An In_V center in InVO4 (indium vanadate) [Cmcm] (in the growth that favours it most) was studied in r2SCAN with HSE06 band edges, where its defect formation energy at the valence band maximum (q = +4) equals -0.03 eV, its defect formation energy at the valence band maximum (q = +3) equals -0.55 eV, its defect formation energy at the valence band maximum (q = +2) equals -0.10 eV, its defect formation energy at the valence band maximum (q = +1) equals 1.65 eV, its defect formation energy at the valence band maximum (q = -1) equals 6.82 eV and its defect formation energy at the valence band maximum (q = -2) equals 9.40 eV.
Within vdW-DF3-opt2, C5 Mo1 Si3 Ti1 [P3m1] (+2% biaxial strain in the (0001) plane, other dimensions held) is found to have a DOS near E_F (about ±0.2 eV) of 0.340 states/eV per atom, a ΔE vs. the undeformed cell of 13.31 meV per atom and a half-trace of the in-plane stress tensor (compression negative) of 9.100 GPa.
Within PBEsol, As1 P1 Zn1 [C2] is found to have a calculated VBM–CBM gap of 0.51 eV.
Within r2SCAN+rVV10, a rock-salt KF (100)/chalcopyrite CaGeN2 (001) stack is found to have a work per unit area to separate the interface into two free surfaces of 0.786 J/m², a shortest distance across the interface of 2.28 Å and a potential step due to the interface dipole of -1.88 eV.